Computed values

Within HSE06, Fe3B7O14 (Cc) is found to have a size of the largest magnetic moment inside any iron atomic sphere of 3.84 μB and a size of the largest magnetic moment inside any oxygen atomic sphere of 0.16 μB.
Within HSE06, F₁₂Ni₃Rb₂Tl (R3̄m) is found to have a size of the largest magnetic moment inside any nickel atomic sphere of 1.52 μB.
Within HSE06, Br₄Fr₂Mn (P2₁/m) is found to have a size of the largest magnetic moment inside any manganese atomic sphere of 4.40 μB.
Within HSE06, BiCoO₅Sn (C2/c) is found to have a size of the largest magnetic moment inside any cobalt atomic sphere of 2.90 μB and a size of the largest magnetic moment inside any oxygen atomic sphere of 0.20 μB.
Within HSE06, linarite (CuH₂O₆PbS) is found to have a size of the largest magnetic moment inside any copper atomic sphere of 0.75 μB. When CuH2O6PbS (phase not stated) is measured, the ordered moment is 0.5 μB (single crystal, for Cu, 1.7 K, approximate; incommensurate helical structure, neutron diffraction).
Within HSE06, CuFe₂O₁₄P₄ (P2₁/c) is found to have a size of the largest magnetic moment inside any iron atomic sphere of 4.07 μB and a size of the largest magnetic moment inside any copper atomic sphere of 0.76 μB.
Within HSE06, InMoO₄ (C2/c) is found to have a size of the largest magnetic moment inside any molybdenum atomic sphere of 0.48 μB.
AgSe6Cl2 (P-1) was studied in HSE06, where its size of the largest magnetic moment inside any silver atomic sphere equals 0.27 μB, its size of the largest magnetic moment inside any selenium atomic sphere equals 0.11 μB and its size of the largest magnetic moment inside any chlorine atomic sphere equals 0.10 μB.